Calculated properties

Crystal, Method, Computed direct gap E_g^dir [eV], experimental value
chalcopyrite AgAlTe₂, HSE06, 2.07, "band gap 2.27 eV (chalcopyrite, 300 K)"